Calculated properties

formula & symmetry & case & method & remark & result \\
\hline
Ga2 In1 N3 & P3m1 & -1.2% biaxial strain in the (0001) plane & PBEsol & - & strain energy E_s 4.518 meV/atom; ⟨σ_∥⟩ (tension positive) -4.328 GPa \\
Ge1 Si1 Sn3 & R3m & +3.6% shear strain between [1-100] and [0001] & MACE-MPA-0 (machine-learned potential) & - & strain energy E_s 1.445 meV/atom; τ 0.429 GPa \\
Ba4 O5 Sr1 & I4/m & +1.12% shear strain between [110] and [001] & r²SCAN+D4 & - & strain energy E_s 0.293 meV/atom; τ 0.412 GPa \\
Cu4 Pb4 S1 Se4 Te1 & P-1 & +2.4% biaxial strain in the (100) plane, other dimensions held & PBEsol & - & strain energy E_s 8.169 meV/atom; ⟨σ_∥⟩ (tension positive) 2.354 GPa \\
C1 Si1 & Cmmm & +0.8% biaxial strain in the (001) plane & HSE06+D3(BJ) & - & strain energy E_s 1.647 meV/atom; ⟨σ_∥⟩ (tension positive) 2.361 GPa \\
rock-salt ZnO & - & +1.5% uniaxial strain along [001] & PET-OMat-S+D3(BJ) (machine-learned potential) & - & strain energy E_s 0.776 meV/atom; stress along the uniaxial loading direction (positive for tension) 1.700 GPa \\
As2 In5 P1 Sb2 & Imm2 & +1.2% shear strain between [100] and [001] & r²SCAN & - & strain energy E_s 0.467 meV/atom; τ 0.413 GPa \\
Bi2 In2 Se5 & P-3m1 & -3% biaxial strain in the (0001) plane & r²SCAN+D3(BJ) & - & strain energy E_s 11.65 meV/atom; ⟨σ_∥⟩ (tension positive) -2.451 GPa \\
Hf1 S3 Se1 Zr1 & Pm & +2% uniaxial strain along [001], other dimensions held & rVV10 & - & strain energy E_s 3.631 meV/atom; stress along the uniaxial loading direction (positive for tension) 2.415 GPa \\
N2 Sc4 Te3 & Pnma & +3% uniaxial strain along [100], other dimensions held & PET-MAD-S 1.6 (machine-learned potential) & - & strain energy E_s 6.614 meV/atom; stress along the uniaxial loading direction (positive for tension) 2.975 GPa \\
Ag1 Ba1 La1 S3 & Cmcm & -1.5% uniaxial strain along [001] & PBEsol & - & strain energy E_s 1.396 meV/atom; stress along the uniaxial loading direction (positive for tension) -1.194 GPa \\
TaTi2Se4Te2 & P3m1 & +1% biaxial strain in the (0001) plane & rev-vdW-DF2 & - & strain energy E_s 1.751 meV/atom; ⟨σ_∥⟩ (tension positive) 1.290 GPa \\
Cd1 In2 O6 Zn2 & R3m & -1.5% biaxial strain in the (11-20) plane & PBEsol & - & strain energy E_s 3.088 meV/atom; ⟨σ_∥⟩ (tension positive) -2.428 GPa \\
Bi1 Hg1 Na1 Sr1 & F-43m & -3% biaxial strain in the (001) plane & PET-MAD-S 1.6 (machine-learned potential) & - & strain energy E_s 9.908 meV/atom; ⟨σ_∥⟩ (tension positive) -1.722 GPa \\
Cs1 N4 Rb1 V2 & F-43m & -2% uniaxial strain along [110] & PET-OMAD-S (machine-learned potential) & - & strain energy E_s 2.336 meV/atom; stress along the uniaxial loading direction (positive for tension) -2.116 GPa \\
Sr2Ta2O7 & Cmc21 & +2% biaxial strain in the (001) plane & SevenNet-l3i5 (machine-learned potential) & doubtful & strain energy E_s 9.507 meV/atom; ⟨σ_∥⟩ (tension positive) 5.174 GPa \\
wurtzite CdO & P63mc & +1.5% biaxial strain in the (10-10) plane & LDA & - & strain energy E_s 1.526 meV/atom; ⟨σ_∥⟩ (tension positive) 1.057 GPa \\
Al1 Ga3 In1 N5 & R3m & +1.6% biaxial strain in the (0001) plane & GFN1-xTB (tight binding) & - & strain energy E_s 3.977 meV/atom; ⟨σ_∥⟩ (tension positive) 2.835 GPa \\
Ga1 In4 Sb5 & Imm2 & +2.4% biaxial strain in the (001) plane & PET-OMAD-S (machine-learned potential) & - & strain energy E_s 6.409 meV/atom; ⟨σ_∥⟩ (tension positive) 1.248 GPa \\
Heusler ScCo2Sn & - & +1.5% biaxial strain in the (001) plane & HSE06 & doubtful & strain energy E_s 3.772 meV/atom; ⟨σ_∥⟩ (tension positive) 2.344 GPa \\
C2 Si1 Ti1 & P63mc & +1.2% shear strain between [0001] and [11-20] & LDA & - & strain energy E_s 0.314 meV/atom; τ 0.677 GPa \\
Ag2O3 & Fdd2 & -1% biaxial strain in the (100) plane & PBEsol & - & strain energy E_s 1.289 meV/atom; ⟨σ_∥⟩ (tension positive) -1.685 GPa \\
CuAu-ordered CuAlSe2 & - & +1.6% uniaxial strain along [110] & rVV10 & - & strain energy E_s 0.386 meV/atom; stress along the uniaxial loading direction (positive for tension) 0.356 GPa \\
Mn3 Rh1 & Pm-3m & +0.75% biaxial strain in the (001) plane & MACE-MPA-0 (machine-learned potential) & - & strain energy E_s 0.747 meV/atom; ⟨σ_∥⟩ (tension positive) 1.206 GPa \\
β-HgS & F-43m & +3% biaxial strain in the (001) plane & LDA+SOC & - & strain energy E_s 5.789 meV/atom; ⟨σ_∥⟩ (tension positive) 1.287 GPa \\
wurtzite CdSe & P63mc & -1% biaxial strain in the (10-10) plane & mBEEF & - & strain energy E_s 1.866 meV/atom; ⟨σ_∥⟩ (tension positive) -0.766 GPa \\
Bi1 La2 O2 & I4/mmm & +2.25% shear strain between [001] and [100] & PET-OMAD-S (machine-learned potential) & - & strain energy E_s 0.481 meV/atom; τ 0.350 GPa \\
CuO & P42/mmc & +1.5% shear strain between [001] and [100] & PET-OMat-S (machine-learned potential) & - & strain energy E_s 0.074 meV/atom; τ 0.155 GPa \\
NaDyS2 & R-3m & +2% biaxial strain in the (11-20) plane & MACE-MPA-0 (machine-learned potential) & - & strain energy E_s 4.955 meV/atom; ⟨σ_∥⟩ (tension positive) 1.672 GPa \\
Al1 Ir6 Zn5 & Immm & +2% uniaxial strain along [100] & SevenNet-0 (machine-learned potential) & - & strain energy E_s 2.604 meV/atom; stress along the uniaxial loading direction (positive for tension) 3.233 GPa \\
Al3GaO4 & P1 & +2.4% uniaxial strain along [001], other dimensions held & SCAN+rVV10 & - & strain energy E_s 4.862 meV/atom; stress along the uniaxial loading direction (positive for tension) 4.606 GPa \\
SrLi2SiTe4 & I-42m & +1.6% biaxial strain in the (001) plane & PBEsol & - & strain energy E_s 2.412 meV/atom; ⟨σ_∥⟩ (tension positive) 0.821 GPa \\